HSE predicts that hexagonal CdRaOTe [P6₃mc] has a calculated lowest direct bandgap of 2.39 eV, a calculated E_gap with SO coupling of 2.11 eV and a calculated minimum direct band gap with spin-orbit coupling of 2.11 eV. HSE predicts that orthorhombic Cs₃V₄O₁₄Te₂Cl [Pnnm] has a calculated lowest direct bandgap of 3.40 eV and a calculated E_gap with SO coupling of 3.36 eV. HSE predicts that monoclinic FeTlRbBr₄ [P2₁] has a calculated lowest direct bandgap of 3.52 eV and a calculated E_gap with SO coupling of 3.38 eV. HSE gives trigonal Na₂RbCs₃As₂ [P3m1] a calculated lowest direct bandgap of 0.91 eV and a calculated E_gap with SO coupling of 0.85 eV. HSE predicts that orthorhombic InYS₃ [Pnma] has a calculated lowest direct bandgap of 2.65 eV, a calculated E_gap with SO coupling of 2.64 eV, a volumetric mass density of 4.52 g cm⁻³ and a signed distance to the hull of all other phases (positive above) of 68 meV atom⁻¹. HSE gives β-TeI [C2/m] a calculated lowest direct bandgap of 1.62 eV, a calculated E_gap with SO coupling of 1.12 eV and a calculated minimum direct band gap with spin-orbit coupling of 1.31 eV. Measurements on it find a band gap of 0.78 eV (β, single crystal, thermal gap from conductivity, electrical conductivity vs temperature). Measurements on TeI (α, P-1) find an optical gap of 1.32 eV (optical). HSE gives monoclinic C₉H₄N₃OSTl [P2₁/c] a calculated lowest direct bandgap of 3.13 eV, a calculated E_gap with SO coupling of 2.87 eV and a calculated minimum direct band gap with spin-orbit coupling of 3.12 eV. HSE gives rhombohedral Ga₂PbI₆ [R3] a calculated lowest direct bandgap of 2.88 eV, a calculated E_gap with SO coupling of 2.35 eV and a calculated minimum direct band gap with spin-orbit coupling of 2.44 eV. HSE gives Cs2PuI2Cl4 [I4/mmm] a calculated lowest direct bandgap of 2.09 eV. HSE predicts that orthorhombic Ba₃GeO₄ [Pmn2₁] has a calculated lowest direct bandgap of 3.50 eV, a volumetric mass density of 5.55 g cm⁻³ and a signed distance to the hull of all other phases (positive above) of 128 meV atom⁻¹. r²SCAN gives tetragonal AuRb₃F₇ [P4/mbm] a calculated lowest direct bandgap of 0.83 eV and a calculated E_gap with SO coupling of 0.81 eV. HSE gives CdC4O4 [I4/mcm] a calculated lowest direct bandgap of 2.49 eV. r2SCAN+U+rVV10 gives monoclinic SnCrF₇ [P2/c] a calculated lowest direct bandgap of 3.15 eV. GGA-PBEsol predicts that monoclinic YK₃F₆ has a calculated lowest direct bandgap of 6.71 eV. HSE predicts that monoclinic C₇H₁₃CoN₆ [P2₁/m] has a calculated lowest direct bandgap of 6.03 eV and a calculated E_gap with SO coupling of 6.02 eV. HSE predicts that monoclinic NaB₃O₇H₄ [C2/c] has a calculated lowest direct bandgap of 7.42 eV and a calculated E_gap with SO coupling of 7.39 eV. r²SCAN predicts that triclinic Cs₂SiO₄H₂ [P-1] has a calculated lowest direct bandgap of 4.70 eV. HSE gives Sr2TeSe [R3m] a calculated lowest direct bandgap of 3.11 eV, a calculated E_gap with SO coupling of 2.29 eV and a calculated minimum direct band gap with spin-orbit coupling of 2.85 eV. HSE gives monoclinic TaNp₂Na₃N₆ [C2/m] a calculated lowest direct bandgap of 0.71 eV. HSE predicts that CdZn4O5 [I-4m2] has a calculated lowest direct bandgap of 1.89 eV. r²SCAN predicts that Ag2CuPO4 [P1] has a calculated lowest direct bandgap of 1.24 eV. HSE gives monoclinic Ba₂(C₂HO₄)₂(C₂O₄)·2H₂O [P2₁/c] a calculated lowest direct bandgap of 4.71 eV and a calculated E_gap with SO coupling of 4.57 eV. HSE gives Hg3O2(SO4) [P3121] a calculated lowest direct bandgap of 2.36 eV, a calculated E_gap with SO coupling of 2.11 eV and a calculated minimum direct band gap with spin-orbit coupling of 2.29 eV. r2SCAN+U+rVV10 predicts that rhombohedral SnMn₃Cl₈ [R-3m] has a calculated lowest direct bandgap of 3.43 eV and a calculated E_gap with SO coupling of 3.32 eV.